DFT results

Formula	Space group	Case	Method	Result
ordered UOI₀.₅Br₀.₅	P4mm, tetragonal	-	r2SCAN+rVV10	average QTAIM charge of U 2.07 e; average QTAIM charge of O -1.36 e; average QTAIM charge of I -0.68 e; average QTAIM charge of Br -0.75 e
La₂MnCoSi₆	Amm2, orthorhombic	-	HSE06 hybrid DFT	formation enthalpy -0.4 eV/atom
Cs2AsOF5	I4mm	-	r2SCAN meta-GGA	Cs c-axis RMS displacement at 298 K 0.170 Å; rms thermal displacement of Cs atoms normal to the c axis at 298 K 0.160 Å; As c-axis RMS displacement at 298 K 0.148 Å; rms thermal displacement of As atoms normal to the c axis at 298 K 0.144 Å; O c-axis RMS displacement at 298 K 0.150 Å; rms thermal displacement of O atoms normal to the c axis at 298 K 0.179 Å
C₃H₈NO₅P	P2₁/c, monoclinic	-	r2SCAN+rVV10	H–O nearest-neighbor distance 1.01 Å; H–N nearest-neighbor distance 1.04 Å; C–H nearest-neighbor distance 1.09 Å; C–O nearest-neighbor distance 1.22 Å; P–O nearest-neighbor distance 1.51 Å
magnesium cyanamide	P6₃/mmc, hexagonal	+4.5% shear strain between [1-100] and [0001]	G0W0+BSE	binding energy E_bind of the lowest momentum-direct exciton 1.246 eV; refractive index at λ = 589 nm from the Bethe–Salpeter equation 1.823
Ba₃LaBiS₆	R3̄c, rhombohedral	-	r2SCAN+rVV10	V/N 29 Å3/atom
BeHgCdTe₃	Imm2, orthorhombic	-	revPBE0	computed lowest direct bandgap 2.009 eV
Gd(SeO₄)F	Pnma, orthorhombic	-	r2SCAN meta-GGA	magnetization M 0.0 μB per atom
ScIrSb	Pnma, orthorhombic	-	r2SCAN meta-GGA	size of the Sb NMR quadrupolar coupling C_Q 114 MHz; highest Sb NQR frequency 33.5 MHz
kesterite copper cobalt tin selenide	-	Sn-119 Moessbauer spectrometry	r2SCAN meta-GGA	tin isomer shift referenced to SnO₂ or CaSnO₃ 1.98 mm/s; nuclear quadrupole splitting of Sn 0.05 mm/s; principal EFG component V_zz at the Sn site -0.60 ×10²¹ V/m²; tin electric field gradient (EFG) asymmetry parameter 0.10
full-Heusler Fe₂VSi (331) surface	-	-	r2SCAN meta-GGA	surface energy σ 2.6 J m⁻²
Sr3Al2SnGe	Imm2	-	GGA-PBEsol	formation enthalpy -0.5 eV/atom
Ta₄AuC₂Sb	P6̄m2, hexagonal	on the lattice of Ta4AuC2As	optB88-vdW	density of states within about 0.2 eV of the Fermi energy 0.265 states/eV per atom
Sc₂Hf₂Co₃	R3̄m, rhombohedral	-	r2SCAN meta-GGA	DOS at E_F with SOC 0.46 per eV per atom; cohesive energy with SOC 5.04 eV/atom
SrIn₂SnO₆	R3̄, rhombohedral	at 600 K	r2SCAN meta-GGA	third- to second-order force ratio F_3/F_2 in percent at classical thermal displacements 23; 4ph percentage of the scattering rate of heat-carrying modes 8; percentage of κ_lat carried by phonon coherences 8
CaPd₃Ge	P4mm, tetragonal	-	r2SCAN meta-GGA	Im ε_inter at ħω = 0.5 eV 27; Im ε_inter at ħω = 0.75 eV 41; Im ε_inter at ħω = 1 eV 40; Im ε_inter at ħω = 1.25 eV 33; Im ε_inter at ħω = 1.5 eV 23; Im ε_inter at ħω = 2 eV 20
Sr2IrPdIn4	Amm2	-	r2SCAN meta-GGA	mean Bader basin volume V_Bader of Sr 19.6 Å³; mean Bader basin volume V_Bader of Ir 27.9 Å³; mean Bader basin volume V_Bader of Pd 24.8 Å³; mean Bader basin volume V_Bader of In 26.0 Å³
La₂AgInSe₅	Pnma, orthorhombic	-	r2SCAN+rVV10	energy above the ground-state hull 0.0 meV per atom; cohesive energy of the solid 4.63 eV/atom; calculated density 6.55 g/cm³
Sr2IrCu3Ga4	P-4m2	-	r2SCAN meta-GGA	N_4d(E_F) of Sr in states/(eV·Sr atom) 0.45; N_5d(E_F) of Ir in states/(eV·Ir atom) 0.70; N_3d(E_F) of Cu in states/(eV·Cu atom) 0.13; N_4s(E_F) of Ga in states/(eV·Ga atom) 0.050; N_4p(E_F) of Ga in states/(eV·Ga atom) 0.51
Gd₃InO₆	R3̄, rhombohedral	at 600 K	r2SCAN meta-GGA	median MFP of heat-carrying phonons 51 nm; median group velocity v_g of the heat carriers 2.6 km s⁻¹; median phonon scattering time for heat-carrying modes 17 ps
BiTeS	C2/m	holes	HSE06 + SOC	maximum PF/τ at 300 K 2.2 ×10¹⁰ W/(m K² s); maximum PF/τ at 600 K 6.6 ×10¹⁰ W/(m K² s); maximum PF/τ at 900 K 14 ×10¹⁰ W/(m K² s)
nickel trifluoride	C2/m, monoclinic	-	r2SCAN+U+rVV10 shifted to the HSE06 gap	direct absorption edge (α = 1 μm⁻¹) 3.13 eV; computed E_onset − E_g 0.07 eV; direct absorption edge (α = 10 μm⁻¹) 3.97 eV; 589 nm absorption coefficient due to k-conserving transitions 0.00 per μm; limiting efficiency of a 0.5-micrometre-thick solar cell based on the direct absorption spectrum 2.7 %
BePdSe₂ (114) surface	P4̄m2, tetragonal	-	r2SCAN meta-GGA	surface energy σ 0.7 J m⁻²
Sr2Fe2(PO4)3F2	P-1	-	r2SCAN+U	F 2p orbital occupancy per atom 5.8; occupied F 2p band center relative to the valence band maximum -2.90 eV